{"compound": "orthorhombic Y₃RhPt₂Ga₂Sn", "space_group": "No. 38", "method": "DFT (r2SCAN)", "real relative permittivity (n² − k²) at 633 nm": 8.9, "ε″(633 nm)": 16}
{"compound": "TiNi14Zn", "space_group": "P4/mmm", "method": "DFT (r2SCAN)", "saturation magnetization [T]": 0.51, "spin polarisation at the Fermi level [%]": -72}
{"compound": "Nb2CoGa3", "space_group": "P63/mmc", "method": "DFT (r2SCAN)", "ħω_p [eV]": 2.06, "rms Fermi velocity ⟨v_F²⟩^(1/2) [×10⁵ m/s]": 2.29, "ρ0λ product [×10⁻¹⁶ Ω m²]": 28.4, "ħω_p,min [eV]": 1.45, "largest principal plasma frequency [eV]": 2.31, "ρ × λ (best axis) [×10⁻¹⁶ Ω m²]": 22.7}
{"compound": "monoclinic Mn₂Pd₈Al", "space_group": "No. 12", "method": "DFT (r2SCAN)", "E_form [eV per atom]": -0.5}
{"compound": "orthorhombic CaMg₃Au₂", "space_group": "No. 26", "method": "DFT (r2SCAN)", "DOS(EF) [per eV per atom]": 0.40}
{"compound": "Ti2MnPtSb2", "space_group": "R3m", "method": "DFT (r2SCAN)", "compression modulus [GPa]": 109}
{"compound": "orthorhombic yttrium sulfate", "space_group": "No. 60", "method": "DFT (r2SCAN)", "effective electron mass in the a direction [mₑ]": 2.3, "conduction-band effective mass along c [mₑ]": 7.3, "electron effective mass me* along the b direction [mₑ]": 8.3}
{"compound": "tetragonal Yb₃SbIBr₂", "space_group": "No. 123", "system": "Mössbauer signal from 121Sb nuclei", "method": "r²SCAN+rVV10", "Sb Mössbauer isomer shift with respect to InSb [mm/s]": 1.88, "Sb quadrupole coupling constant [mm/s]": 1.17, "electric field gradient Vzz at Sb [×10²¹ V/m²]": -2.68, "EFG asymmetry parameter η at the Sb site": 0.00}